First-principles data

Task: estimate the HSE06+D3 result for C₅H₅FBrN (P2₁/m) (at 1.5 GPa).
Answer: maximum distance from N to its first-shell neighbors 1.062 Å and volumetric change -10.71 %

Q: What does r2SCAN with HSE06 band edges give for Si on Zn's site in Ag2ZnSiSe4 (I-4)?
A: The ZPL energy for electron capture by the +1 charge state is 1.14 eV and the E_rel (e⁻ capture at q = +1) is 1.06 eV.